{"formula": "melt-quenched amorphous Pb0.26Al0.17Bi0.12Te0.45O1.595", "xc": "r2SCAN with HSE06's shift", "remark": "a learned potential made the glass", "calculated Tauc optical gap [eV]": 3.48, "n at 633 nm": 2.147}
{"formula": "Ca3Ag2Al7", "sg": "R-3m, #166", "case": "(0001) slab, terminated by a half-occupied layer of Al, with Ca beneath", "xc": "r2SCAN meta-GGA", "isotropic part of the surface stress tensor (positive for tension) [N/m]": 1.6}
{"formula": "double perovskite Ba2ScNbO6", "sg": "Fm-3m", "xc": "r2SCAN meta-GGA", "energy offset between the first and second valence bands [eV]": 0.00}
{"formula": "Nb3Te4Se2", "sg": "P3m1, #156", "xc": "HSE06 hybrid DFT", "largest sphere-integrated Nb moment magnitude [Bohr magnetons]": 0.67}